First-principles data

DFT-r2SCAN predicts that monoclinic Co2Zr3 (C2/m) has a ρ of 7.24 g cm⁻³.
DFT-r2SCAN predicts that orthorhombic CoGa2La5 (Pbam) has a ρλ product along the least favorable axis of 40.1 ×10⁻¹⁶ Ω m².
DFT-r2SCAN gives FeSeS (P21/c) a slope of Eg versus pressure of 7.5 meV/GPa, a calculated dE_g/d ln V of -1.03 eV, a calculated V(∂Eg^dir/∂V) of -1.63 eV and a bulk modulus of elasticity of 138 GPa.
DFT-HSE06 gives hole-type charge carriers in hexagonal GaMgSm (P-62m) a Seebeck coefficient α for a doping density of 1e+18/cm³ at 600 K of -29 μV K⁻¹, a Seebeck coefficient α for a doping density of 1e+19/cm³ at 600 K of -28 μV K⁻¹, a Seebeck coefficient α for a doping density of 1e+20/cm³ at 600 K of -23 μV K⁻¹ and a Seebeck coefficient α for a doping density of 1e+21/cm³ at 600 K of 36 μV K⁻¹.
DFT-r2SCAN predicts that tetragonal As2CaCo2 (I4/mmm) has a ρ of 6.32 g cm⁻³, an E_coh per atom of 4.04 eV/atom and a DOS at the Fermi level of 0.43 per eV per atom.
DFT-r2SCAN predicts that Ba2PdGa4Ge3 (P-4m2) has a bare Drude plasma energy of 3.04 eV, a lowest principal unscreened plasma frequency of 1.56 eV, a lowest bulk plasmon energy of 12.23 eV, a solar energy absorption of an opaque layer of 40 %, a fraction of daylight transmitted by a 10-nm-thick film of 22 % and a hyperbolic spectral bandwidth Δ(ħω) of 0.00 eV.
DFT-PBEsol predicts that monoclinic BaSe6SrY2 (Cm) has a bulk modulus of 30 GPa.
r²SCAN+D3 gives a-Ga14Ge29Te57 (at.%) (remark: a learned potential made the glass) a ΔEf of -0.054 eV/atom.
DFT-PBEsol predicts that Sc12Ir2TeSe3 (P-6) has a density of states within about 0.4 eV of the Fermi energy of 1.028 states/eV per atom and a mixing energy relative to Sc6IrTe2 and Sc6IrSe2 in the P-62m structure of 5.788 meV/atom.
DFT-r2SCAN predicts that monoclinic MgNiSi2 (P21/m) has a volume of 15 Å³/atom.
DFT-r2SCAN predicts that orthorhombic B4ScY (Immm) has an electron occupation of the 4d subshell per yttrium atom of 2.1, a band center ε_4d − EF of occupied Y states of -3.23 eV, an electron occupation of the 3d subshell per scandium atom of 1.7, a band center ε_3d − EF of occupied Sc states of -2.22 eV, an electron occupation of the 2p subshell per boron atom of 2.5 and a band center ε_2p − EF of occupied B states of -3.25 eV.
MS0 gives HfPt4 (I4/m) (on the lattice of VPt4) a density of states within about 0.2 eV of the Fermi energy of 0.942 states/eV per atom.
DFT-HSE06 predicts that monoclinic C3Lu2N6 (C2/m) (constrained to the Y2C3N6 lattice) has a calculated smallest direct gap of 3.926 eV.
DFT-r2SCAN gives tetragonal Au2BaSi2 (P4/nmm) a CIELAB lightness of 75, an a* value of 4, a CIELAB b* of 0.00 and a CIELAB chroma of 4.
DFT-r2SCAN gives orthorhombic Ga3La2Ni2Zn (Cmmm) a calculated energy band gap of 0.0 eV.
DFT-r2SCAN predicts that tetragonal BaSr2Zn (P4mm) has a bulk modulus of 16 GPa.